DFT results

| compound | space group | case | functional | remark | result |
|---|---|---|---|---|---|
| RbZnRuBr6 | P312 | - | r2SCAN+rVV10 | - | hole effective mass mh* in the (001) plane 5.9 m₀; c-axis hole effective mass 7.1 m₀ |
| Zn₂OS | I-42d | mobile holes (h⁺) | HSE06 with spin–orbit coupling | - | maximum PF/τ at 300 K 9.2 ×10¹⁰ W/(m K² s); maximum PF/τ at 600 K 30 ×10¹⁰ W/(m K² s); maximum PF/τ at 900 K 53 ×10¹⁰ W/(m K² s) |
| Ni3Ge0.5Sn0.5 | Pm-3m | random alloy | r²SCAN | - | cell volume per atom 11.8 Å^3/atom |
| AgGa2AsSe2 | I-4m2 | temperature: 300 | r²SCAN | - | 4ph scattering rate Γ_4ph normalised by the total rate for heat-carrying modes at 300 K (BTE with r2SCAN force constants) 26.1 %; Λ at κ_cum/κL = 0.5 (r2SCAN phonon BTE, 300 K) 12.4 nm |
| ilmenite SnCdO₃ | R-3 | - | r²SCAN | - | E_f -1.64 eV/atom |
| Be₂Si₂N₃Sb | C2 | - | PET-OMAD-S (machine-learned potential) | without LO-TO splitting | highest-frequency Γ mode without LO–TO splitting 955 cm⁻¹ |
| SnIn₄Te₅ | I4/mmm | - | r2SCAN+rVV10 | - | CIE L* 77; CIELAB a* -7; yellowness (b*) -7; chroma C* 10 |
| InGaO₃ (10-12) covered by YN (100) | - | - | r2SCAN+rVV10 | - | work of separation W_sep 1.71 J/m2; minimum interfacial distance 2.19 Å; interfacial dipole shift -2.63 eV |
| ZrTlF₅ | P2₁/c | n-type carriers | r2SCAN with spin–orbit coupling | - | maximum PF/τ at 300 K 11 ×10¹⁰ W/(m K² s); maximum PF/τ at 600 K 27 ×10¹⁰ W/(m K² s); maximum PF/τ at 900 K 37 ×10¹⁰ W/(m K² s) |
| Sn₂Mn₂Sr | I4/mmm | - | HSE | - | E_f -0.40 eV/atom |
| CuNaK₄As₂ | P6₃/mmc | - | r2SCAN+rVV10 shifted to the HSE06 gap | - | long-wavelength index of refraction 2.50; high-frequency dielectric constant 6.23; RI at 589 nm 3.45; long-wavelength Δn 0.565; Δn at 589 nm 1.974; direct absorption edge (α = 1 μm⁻¹) 1.61 eV |
| MoAg₂O₂F₄ | C2/m | - | r2SCAN+rVV10 shifted to the HSE06 gap | - | long-wavelength index of refraction 2.11; high-frequency dielectric constant 4.46; RI at 589 nm 2.25; long-wavelength Δn 0.639; Δn at 589 nm 0.765; direct absorption edge (α = 1 μm⁻¹) 2.52 eV |
| Ga3AsSe3 | Cm | - | r2SCAN with spin–orbit coupling | The undoped crystal's own electrons and holes change the coefficient by 10 μV/K or more up to 10¹⁸ per cm³ at 900 K, and the second set's often at heavier doping and lower temperature too. Those values hang on the gap, and on giving electrons and holes the same relaxation time. r2SCAN usually makes a gap too narrow. HSE06 gives these bands a gap of 1.31 eV | thermopower S (undoped, T = 600 K) -444 μV K⁻¹; thermopower S (undoped, T = 900 K) -311 μV K⁻¹ |
| Cr₂FeKO₈ | C2/m | - | r2SCAN+U | - | magnetic moment 0.00 μB/atom |
| IrMgAgCl₆ | P-31c | - | r²SCAN | - | principal EFG component Vzz at the Cl site 18.0 ×10²¹ V/m²; ηQ(Cl) 0.67; magnitude of the Cl quadrupole coupling constant 35.6 MHz; highest NQR transition frequency for Cl 19.1 MHz |
| PuPaO₄ | R-3m | - | HSE | - | computed band-gap energy 2.01 eV |